{"formula": "Li2Bi4Se7", "sg": "R-3m, #166", "xc": "r2SCAN+rVV10", "crystal density [g cm⁻³]": 6.78, "formation energy with respect to competing phases [meV atom⁻¹]": 54, "cohesive energy E_c [eV atom⁻¹]": 3.11, "density of states at the Fermi level [per eV per atom]": 0.05}
{"formula": "Rb2CuV2O4(PO4)2", "sg": "P2_1/c, #14", "case": "at T = 300 K", "xc": "r2SCAN", "lattice thermal conductivity (k_L) [W/(m K)]": 0.91, "isotopically pure κ_ph [W/(m K)]": 0.91, "lattice contribution to the thermal conductivity with 100 nm grains [W/(m K)]": 0.85, "thermal diffusivity α (lattice only) [mm²/s]": 0.44, "volumetric heat capacity at constant volume [MJ/(m³ K)]": 2.04}
{"formula": "amorphous Si23.3B14.9O47.6N14.2", "xc": "r2SCAN+rVV10", "remark": "a learned potential made the glass", "speed of sound (longitudinal) [km s⁻¹]": 6.53, "transverse speed of sound [km s⁻¹]": 3.65}
{"formula": "Hf6Zn7", "sg": "R-3m", "case": "(10-11) surface, 13.3 Å film", "xc": "r2SCAN", "average nearest-neighbor distance [Å]": 2.701, "film thickness (nucleus to nucleus) [Å]": 12.57, "minimum atomic pair distance r_min [Å]": 2.542}
{"formula": "bridgmanite (magnesium metasilicate)", "xc": "r2SCAN", "calculated smallest direct gap [eV]": 6.985, "observed": "MgSiO3 (enstatite, Pbca): band gap = 8.8 eV (300 K, normal-incidence specular reflectance)"}
{"formula": "Ba8RhPd2In", "sg": "P2/m", "xc": "r2SCAN", "average QTAIM charge of Ba [e]": 0.93, "average QTAIM charge of Rh [e]": -1.95, "average QTAIM charge of Pd [e]": -1.75, "average QTAIM charge of In [e]": -2.01}
{"formula": "AsSeS", "sg": "C2/m, #12", "xc": "HSE06 + spin-orbit coupling", "Seebeck coefficient at zero doping and T = 600 K [uV/K]": -105, "Seebeck coefficient at zero doping and T = 900 K [uV/K]": -90}
{"formula": "Rb2AgMgCl5", "sg": "Cmc2_1, #36", "xc": "r2SCAN+rVV10 shifted to the HSE06 gap", "long-wavelength refractive index": 1.68, "high-frequency dielectric constant": 2.84, "RI at 589 nm": 1.71, "long-wavelength birefringence": 0.011, "birefringence (λ = 589 nm)": 0.012, "Abbe no.": 45}